compound; space group; theory; result; observed
C12H12Ag2N8Zn; P-421c; r²SCAN+rVV10; "CV at 50 K 91 J/(mol K); CV at 100 K 175 J/(mol K); CV at 200 K 266 J/(mol K); CV at 298 K 354 J/(mol K); CV at 600 K 570 J/(mol K); CV at 1000 K 700 J/(mol K)"; -
Ta2O5; Cmcm; DFT (r2SCAN); "CV at 50 K 23.1 J/(mol K); CV at 100 K 56.0 J/(mol K); CV at 200 K 101.5 J/(mol K); CV at 298 K 128.1 J/(mol K); CV at 600 K 158.9 J/(mol K); CV at 1000 K 168.7 J/(mol K)"; Ta2O5 (phase not stated): heat capacity = 135.2 J/(mol K) (298.15 K)
Mn2VSbO6; P21/c; r²SCAN+U; "CV at 50 K 25 J/(mol K); CV at 100 K 77 J/(mol K); CV at 200 K 153 J/(mol K); CV at 298 K 193 J/(mol K); CV at 600 K 232 J/(mol K); CV at 1000 K 243 J/(mol K)"; -
GaRuO4; P21/c; DFT (r2SCAN); "CV at 50 K 9.6 J/(mol K); CV at 100 K 37.2 J/(mol K); CV at 200 K 83.4 J/(mol K); CV at 298 K 109.8 J/(mol K); CV at 600 K 137.4 J/(mol K); CV at 1000 K 144.6 J/(mol K)"; -
Sr2GaGeN; P21/m; DFT (r2SCAN); "CV at 50 K 39.0 J/(mol K); CV at 100 K 78.0 J/(mol K); CV at 200 K 105.5 J/(mol K); CV at 298 K 114.0 J/(mol K); CV at 600 K 121.5 J/(mol K); CV at 1000 K 123.5 J/(mol K)"; -
Sr4Mn3O8Cl2; I4/mmm; r²SCAN+U+rVV10; "CV at 50 K 58 J/(mol K); CV at 100 K 168 J/(mol K); CV at 200 K 296 J/(mol K); CV at 298 K 352 J/(mol K); CV at 600 K 403 J/(mol K); CV at 1000 K 416 J/(mol K)"; -
rhombohedral Bi; -; r²SCAN+rVV10; "CV at 50 K 17.4 J/(mol K); CV at 100 K 22.5 J/(mol K); CV at 200 K 24.3 J/(mol K); CV at 298 K 24.6 J/(mol K); CV at 600 K 24.9 J/(mol K); CV at 1000 K 24.9 J/(mol K)"; heat capacity = 26 J/(mol K) (294 K, approximate value)
TlV5S8; Cm; DFT (r2SCAN); "CV at 50 K 63 J/(mol K); CV at 100 K 162 J/(mol K); CV at 200 K 274 J/(mol K); CV at 298 K 311 J/(mol K); CV at 600 K 339 J/(mol K); CV at 1000 K 346 J/(mol K)"; -
YAgTe2; P-421m; r²SCAN+rVV10; "CV at 50 K 54.4 J/(mol K); CV at 100 K 82.4 J/(mol K); CV at 200 K 94.8 J/(mol K); CV at 298 K 97.6 J/(mol K); CV at 600 K 99.2 J/(mol K); CV at 1000 K 99.6 J/(mol K)"; -
AgCO2; P21/c; DFT (r2SCAN); "CV at 50 K 0.71 k_B per atom; CV at 100 K 1.24 k_B per atom; CV at 200 K 1.71 k_B per atom; CV at 298 K 2.00 k_B per atom; CV at 600 K 2.51 k_B per atom; CV at 1000 K 2.78 k_B per atom"; -
PN2H; P2/c; DFT (r2SCAN); "CV at 50 K 3.6 J/(mol K); CV at 100 K 13.2 J/(mol K); CV at 200 K 32.4 J/(mol K); CV at 298 K 47.2 J/(mol K); CV at 600 K 72.4 J/(mol K); CV at 1000 K 84.8 J/(mol K)"; -
Rb2NiO2; I4/mmm; r²SCAN+U; "CV at 50 K 50.0 J/(mol K); CV at 100 K 82.5 J/(mol K); CV at 200 K 102.0 J/(mol K); CV at 298 K 110.0 J/(mol K); CV at 600 K 119.5 J/(mol K); CV at 1000 K 122.5 J/(mol K)"; -
NdS2; P21/c; DFT (r2SCAN); "CV at 50 K 18.3 J/(mol K); CV at 100 K 42.3 J/(mol K); CV at 200 K 62.7 J/(mol K); CV at 298 K 68.7 J/(mol K); CV at 600 K 73.2 J/(mol K); CV at 1000 K 74.4 J/(mol K)"; -
Ba2YFeO5; P21/c; r²SCAN+U; "CV at 50 K 47.7 J/(mol K); CV at 100 K 104.4 J/(mol K); CV at 200 K 163.8 J/(mol K); CV at 298 K 189.0 J/(mol K); CV at 600 K 214.2 J/(mol K); CV at 1000 K 220.5 J/(mol K)"; -
ordered MgSe0.75S0.25; Pmn21; r²SCAN+rVV10; "CV at 50 K 12.6 J/(mol K); CV at 100 K 26.4 J/(mol K); CV at 200 K 40.6 J/(mol K); CV at 298 K 45.2 J/(mol K); CV at 600 K 48.6 J/(mol K); CV at 1000 K 49.4 J/(mol K)"; -
MgZn3S4; P-43m; DFT (r2SCAN); "CV at 50 K 43.2 J/(mol K); CV at 100 K 97.6 J/(mol K); CV at 200 K 157.6 J/(mol K); CV at 298 K 178.4 J/(mol K); CV at 600 K 193.6 J/(mol K); CV at 1000 K 197.6 J/(mol K)"; -
K2PO3F; Pnma; DFT (r2SCAN); "CV at 50 K 46.9 J/(mol K); CV at 100 K 82.6 J/(mol K); CV at 200 K 114.1 J/(mol K); CV at 298 K 131.6 J/(mol K); CV at 600 K 157.5 J/(mol K); CV at 1000 K 167.3 J/(mol K)"; -
spinel ZnIn2O4; -; DFT (r2SCAN); "CV at 50 K 22.4 J/(mol K); CV at 100 K 58.1 J/(mol K); CV at 200 K 112.7 J/(mol K); CV at 298 K 140.0 J/(mol K); CV at 600 K 164.5 J/(mol K); CV at 1000 K 170.8 J/(mol K)"; -
CuAuF5; C2/c; r²SCAN+rVV10; "CV at 50 K 37.1 J/(mol K); CV at 100 K 75.6 J/(mol K); CV at 200 K 122.5 J/(mol K); CV at 298 K 144.9 J/(mol K); CV at 600 K 165.9 J/(mol K); CV at 1000 K 171.5 J/(mol K)"; -
Bi2OF4; C2/c; r²SCAN+rVV10; "CV at 50 K 39.9 J/(mol K); CV at 100 K 86.8 J/(mol K); CV at 200 K 135.8 J/(mol K); CV at 298 K 154.0 J/(mol K); CV at 600 K 168.7 J/(mol K); CV at 1000 K 172.2 J/(mol K)"; -
Nb; -; DFT (r2SCAN); "CV at 50 K 8.2 J/(mol K); CV at 100 K 17.7 J/(mol K); CV at 200 K 22.8 J/(mol K); CV at 298 K 23.9 J/(mol K); CV at 600 K 24.7 J/(mol K); CV at 1000 K 24.9 J/(mol K)"; heat capacity = 24.9 J/(mol K) (bcc, 293 K)
Mg3SeS2; Immm; DFT (r2SCAN); "CV at 50 K 24.6 J/(mol K); CV at 100 K 78.0 J/(mol K); CV at 200 K 124.2 J/(mol K); CV at 298 K 136.8 J/(mol K); CV at 600 K 146.4 J/(mol K); CV at 1000 K 148.2 J/(mol K)"; -
Al2VCl8; C2/c; r²SCAN+U+rVV10; "CV at 50 K 81 J/(mol K); CV at 100 K 152 J/(mol K); CV at 200 K 218 J/(mol K); CV at 298 K 243 J/(mol K); CV at 600 K 265 J/(mol K); CV at 1000 K 271 J/(mol K)"; -
CaLaCrTiO6; Pc; r²SCAN+U; "CV at 50 K 24 J/(mol K); CV at 100 K 75 J/(mol K); CV at 200 K 154 J/(mol K); CV at 298 K 194 J/(mol K); CV at 600 K 233 J/(mol K); CV at 1000 K 243 J/(mol K)"; -
MnS2; P-3m1; r²SCAN+rVV10; "CV at 50 K 9.3 J/(mol K); CV at 100 K 30.3 J/(mol K); CV at 200 K 56.7 J/(mol K); CV at 298 K 65.7 J/(mol K); CV at 600 K 72.3 J/(mol K); CV at 1000 K 73.8 J/(mol K)"; MnS2 (hauerite (pyrite type), Pa-3): heat capacity = 16.77 cal/(mol K) (single crystal, 300 K, calorimetry)
NaMg2(SO3)2(OH)·H2O; P-1; r²SCAN+rVV10; "CV at 50 K 37 J/(mol K); CV at 100 K 102 J/(mol K); CV at 200 K 194 J/(mol K); CV at 298 K 250 J/(mol K); CV at 600 K 326 J/(mol K); CV at 1000 K 358 J/(mol K)"; -
PtBe5; F-43m; DFT (r2SCAN); "CV at 50 K 9.6 J/(mol K); CV at 100 K 28.2 J/(mol K); CV at 200 K 71.4 J/(mol K); CV at 298 K 100.2 J/(mol K); CV at 600 K 133.8 J/(mol K); CV at 1000 K 143.4 J/(mol K)"; -
Dy2OS2; P21/c; DFT (r2SCAN); "CV at 50 K 28.0 J/(mol K); CV at 100 K 63.0 J/(mol K); CV at 200 K 98.0 J/(mol K); CV at 298 K 110.5 J/(mol K); CV at 600 K 121.0 J/(mol K); CV at 1000 K 123.5 J/(mol K)"; -
CaLa2SnO6; R-3; DFT (r2SCAN); "CV at 50 K 45 J/(mol K); CV at 100 K 99 J/(mol K); CV at 200 K 170 J/(mol K); CV at 298 K 204 J/(mol K); CV at 600 K 236 J/(mol K); CV at 1000 K 244 J/(mol K)"; -
FeSc2VO6; P1; r²SCAN+U; "CV at 50 K 17 J/(mol K); CV at 100 K 65 J/(mol K); CV at 200 K 148 J/(mol K); CV at 298 K 191 J/(mol K); CV at 600 K 232 J/(mol K); CV at 1000 K 243 J/(mol K)"; -
CaCoSi2O6; C2/c; r²SCAN+U; "CV at 50 K 17 J/(mol K); CV at 100 K 61 J/(mol K); CV at 200 K 129 J/(mol K); CV at 298 K 169 J/(mol K); CV at 600 K 220 J/(mol K); CV at 1000 K 237 J/(mol K)"; -
LiRhS4; P21/c; DFT (r2SCAN); "CV at 50 K 15.0 J/(mol K); CV at 100 K 54.6 J/(mol K); CV at 200 K 106.8 J/(mol K); CV at 298 K 127.2 J/(mol K); CV at 600 K 143.4 J/(mol K); CV at 1000 K 147.6 J/(mol K)"; -